Simulation summary

Crystal	Space group	Theory	zz component of the Ca electric-field-gradient tensor in its principal axis system [×10²¹ V/m²]	Ca-site field-gradient asymmetry parameter	Magnitude of e²qQ/h at the Ca site [MHz]	Highest NQR transition frequency for Ca [MHz]	zz component of the Al electric-field-gradient tensor in its principal axis system [×10²¹ V/m²]	Al-site field-gradient asymmetry parameter
Al₂CaGe₂	P6₃/mmc, #194	DFT-r2SCAN	-1.06	0.00	1.04	0.223	0.14	0.00